{"formula": "NaCoPO4", "sg": "Pnma", "xc": "r2SCAN+U shifted to the HSE06 gap", "photon energy at which the direct absorption coefficient reaches 1 μm⁻¹ [eV]": 4.98, "calculated offset of the absorption onset above the band gap [eV]": 0.04, "photon energy at which the direct absorption coefficient reaches 10 μm⁻¹ [eV]": 5.93, "direct optical absorption coefficient α at λ = 589 nm [per μm]": 0.00, "ideal solar conversion efficiency of a 0.5 micron thick PV cell without phonon-assisted absorption [%]": 0.0}
{"formula": "ordered AlP0.2As0.8", "sg": "I-4m2", "xc": "GFN1-xTB (tight binding)", "B0 [GPa]": 68}
{"formula": "Ni2NbAl intermetallic", "sg": "Fm-3m", "case": "(111) slab, terminated by half a plane of Al, with Ni beneath", "xc": "r2SCAN", "direction-averaged surface stress (tensile positive) [N/m]": 1.7}
{"formula": "NaAgPuS3 (sodium silver plutonium sulfide)", "sg": "P21/m", "xc": "r2SCAN", "hole effective mass along a direction 7° from [101] [m₀]": 0.76, "mh* along b [m₀]": 1.2, "hole mass 21° off the a-axis [m₀]": 7.0}
{"formula": "Co6PtPd intermetallic", "sg": "P4/mmm", "case": "+3.6% strain along the [110] axis, no transverse cell relaxation", "xc": "PBEsol", "mean nearest-neighbor separation [Å]": 2.545, "shortest Pt–X distance (X in the first shell) [Å]": 2.545, "distance from Pt to its farthest first-shell neighbor [Å]": 2.637}
{"formula": "strontium chromate (SrCrO4)", "sg": "I41/a", "xc": "r2SCAN", "ΔHf [eV atom⁻¹]": -2.54, "expt.": "SrCrO4 (monoclinic, P21/c): formation enthalpy -1435 kJ/mol"}
{"formula": "CaAgZn2Ga2", "sg": "P-3m1", "xc": "r2SCAN", "n(Ag 4d) per atom summed over filled states": 9.8, "DOS-weighted average of E − EF over occupied Ag 4d states [eV]": -5.32, "n(Zn 3d) per atom summed over filled states": 10, "DOS-weighted average of E − EF over occupied Zn 3d states [eV]": -7.74, "n(Ga 4s) per atom summed over filled states": 1.6, "DOS-weighted average of E − EF over occupied Ga 4s states [eV]": -6.43}
{"formula": "MnRuPtAl intermetallic", "sg": "F-43m", "xc": "HSE06", "lowest zone-center optical phonon frequency (negative if imaginary) [1/cm]": 177.1}
{"formula": "ThBC", "sg": "P4122", "xc": "r2SCAN", "n(Th 6d) per atom summed over filled states": 2.3, "n(Th 5f) per atom summed over filled states": 0.6, "DOS-weighted average of E − EF over occupied Th 5f states [eV]": -2.04, "n(B 2p) per atom summed over filled states": 2.3, "n(C 2p) per atom summed over filled states": 3.1, "DOS-weighted average of E − EF over occupied C 2p states [eV]": -3.17}
{"formula": "junction between GaAs1−xSbx (x = 0.3125) and GaAs1−xSbx (x = 0.1875), (001) orientation, at the in-plane lattice constant of GaAs", "xc": "HSE06 + SOC", "conduction-band edge of GaAs0.8125Sb0.1875 above that of GaAs0.6875Sb0.3125 [eV]": -0.0860, "valence-band edge of GaAs0.6875Sb0.3125 above that of GaAs0.8125Sb0.1875 [eV]": 0.167, "calculated bandgap of GaAs0.6875Sb0.3125 [eV]": 0.909, "calculated bandgap of GaAs0.8125Sb0.1875 [eV]": 0.989}
{"formula": "ordered In0.8Al0.2N", "sg": "I-4m2", "xc": "HSE06", "calculated band gap [eV]": 1.07}
{"formula": "K2BiAlTe4 (potassium bismuth aluminum telluride)", "sg": "I-42m", "xc": "r2SCAN+rVV10", "average Bader charge of K [e]": 0.80, "average Bader charge of Bi [e]": 0.74, "average Bader charge of Al [e]": 1.96, "average Bader charge of Te [e]": -1.08}
{"formula": "ScInSnCl6 (scandium indium tin chloride)", "sg": "P312", "xc": "HSE06", "calculated band gap [eV]": 3.57}
{"formula": "Sr2ZnIn intermetallic", "sg": "P4/mmm", "xc": "r2SCAN", "unscreened free-carrier plasma energy ħω_p [eV]": 3.67, "lowest of the three principal unscreened plasma energies [eV]": 2.93, "position of the lowest plasmon resonance [eV]": 10.10, "−ε′/ε″ (633 nm)": 0.56, "solar absorptance of an opaque sample [%]": 33, "daylight transmittance of a 10 nm film [%]": 37}
{"formula": "Cu2GeSeS2", "sg": "Imm2", "xc": "r2SCAN", "EFG tensor eigenvalue Vzz for Cu [×10²¹ V/m²]": 3.22, "EFG asymmetry (Cu)": 0.16, "absolute value of eQV_zz/h at the copper nucleus [MHz]": 17.1, "highest Cu NQR frequency [MHz]": 8.60, "EFG tensor eigenvalue Vzz for Ge [×10²¹ V/m²]": -6.84, "EFG asymmetry (Ge)": 0.55}
{"formula": "C3F4", "sg": "Pbcn", "xc": "HSE06", "calculated lowest direct bandgap [eV]": 6.75, "calculated Eg^SOC [eV]": 6.65}
{"formula": "Ca3 Ge1 O5", "sg": "P-43m", "xc": "TM", "ΔHf [eV atom⁻¹]": -2.64}
{"formula": "GdFe2Ge2 (gadolinium iron germanide)", "sg": "I4/mmm", "xc": "r2SCAN", "C11 [GPa]": 175, "C12 [GPa]": 89.5, "C13 [GPa]": 73.4, "C33 [GPa]": 185, "C44 [GPa]": 61.6, "C66 [GPa]": 85.0}
{"formula": "Al3 N1 P2", "sg": "I-4m2", "xc": "WC", "ΔHf [eV atom⁻¹]": -0.67}
{"formula": "Cr3Ni7 intermetallic", "sg": "C2/m", "xc": "r2SCAN", "Bader volume averaged over Cr sites [Å3]": 9.9, "Bader volume averaged over Ni sites [Å3]": 11.6}
{"formula": "N7 P3 Sc2", "sg": "P-421m", "case": "300 K", "xc": "r2SCAN", "phonon thermal conductivity [W m-1 K-1]": 8.7, "isotopically pure κph [W m-1 K-1]": 8.8, "lattice thermal conductivity κL for 100 nm grains [W m-1 K-1]": 5.4, "lattice thermal diffusivity [mm²/s]": 3.7, "CV per unit volume [MJ/(m³ K)]": 2.35, "Cv-weighted anharmonic phonon linewidth as % of frequency": 1.4}
{"formula": "La2TiS5 (lanthanum titanium sulfide)", "sg": "Pnma", "xc": "r2SCAN", "highest lattice vibrational frequency [1/cm]": 358, "zone-center wavenumber νLO of the highest longitudinal mode [1/cm]": 358, "mean phonon frequency [1/cm]": 199, "first-moment Debye temperature [K]": 382, "widest phononic band gap [1/cm]": 0, "zero-point energy [meV/atom]": 37.1}
{"formula": "Mg4In3 intermetallic", "sg": "P63/m", "case": "(0001) slab, slab thickness = 5.3 Å", "xc": "r2SCAN", "mean nearest-neighbor separation [Å]": 3.044, "geometric slab thickness excluding atomic radii [Å]": 2.799, "closest atom–atom distance [Å]": 3.034}
{"formula": "Nb6RuAu intermetallic", "sg": "Pm-3", "case": "substitutional Li on the Au site (LiAu), 1 out of 4", "xc": "r2SCAN", "average DOS within approximately ±0.4 eV of the Fermi level [states/eV per atom]": 0.750}